{"formula": "tetragonal ordered NdIn0.5Ga0.5", "sg": "P4/mmm", "case": "on the lattice of La2InGa", "xc": "r2SCAN", "remark": "doubtful", "average DOS within approximately ±0.2 eV of the Fermi level [states/eV per atom]": 3.055, "avg. Fermi velocity vF [10⁵ m/s]": 1.047}
{"formula": "rhombohedral NaLiSe", "sg": "R-3m", "xc": "HSE06", "density ρ [g cm⁻³]": 2.919, "average nearest-neighbour interatomic distance [Å]": 2.648, "a-axis lattice constant [Å]": 4.353, "unit-cell parameter c [Å]": 22.65, "mean distance between the Li site and its first-shell neighbors [Å]": 2.601}